Calculated properties

| crystal | symmetry | theory | calculated height of the onset of absorption above the band gap [eV] | birefringence at 589 nm | refractive index at 589 nm |
|---|---|---|---|---|---|
| ordered GaGeSe₀.₅S₀.₅ | R3m | an independent-particle absorption spectrum (r2SCAN+D4, shifted to HSE06's gap) | 0.27 | 0.016 | 3.23 |